First-principles data

crystal & space group & case & theory & remark & result \\
\hline
SnPdTe$_3$S & Cm, monoclinic & - & rev-vdW-DF2 & - & density of states N(E) averaged over approximately E$_F$ ± 0.2 eV 0.511 states/eV per atom \\
Co6AlGa & P4/mmm & +1.5% biaxial strain in the (110) plane, other dimensions held & rMS-RPBEl & - & density of states N(E) averaged over approximately E$_F$ ± 0.2 eV 0.683 states/eV per atom; degree of spin polarisation around E$_F$ -47.50 %; maximum local spin moment 1.665 μ_B \\
TiN (titanium mononitride) & - & under biaxial strain of +2% in the (111) plane & GW (G₀W₀@PBEsol) & - & density of states N(E) averaged over approximately E$_F$ ± 0.2 eV 0.409 states/eV per atom; average Fermi velocity 7.333 10⁵ m/s \\
MnCo$_2$Ni & P4/mmm, tetragonal & - & r²SCAN+rVV10 & not the ground state; doubtful & density of states N(E) averaged over approximately E$_F$ ± 0.2 eV 1.581 states/eV per atom; average Fermi velocity 2.709 10⁵ m/s \\